Crystal; Space group; Method; ρ (I ∥ a) at 300 K [micro-ohm cm]; Resistivity ρc at T = 300 K [micro-ohm cm]
GeSc4Se3; No. 139; DFT-r2SCAN; 22; 30
Ge2LaRh2; No. 139; DFT-r2SCAN; 34; 13
shandite-type Pb2Rh3Se2; -; PBEsol with spin–orbit coupling; 80; 96
DyCuAl; P-62m; DFT-r2SCAN; 42; 29
Mn2Ge; P-62m; DFT-PBEsol; 54; 24
tetradymite-type Hf2PTe2; No. 166; PBEsol with spin–orbit coupling; 30; 85
AuGeLa; No. 186; DFT-r2SCAN; 83; 320
CMoTa; No. 129; DFT-r2SCAN; 31; 40
Ga3LaNi; No. 107; DFT-r2SCAN; 21; 27
LaCo2GeP; I4mm; DFT-PBEsol; 45; 15
AgTi3S6; P-31c; DFT-r2SCAN; 76; 270
Hf5Si3; No. 193; PBEsol with spin–orbit coupling; 54; 27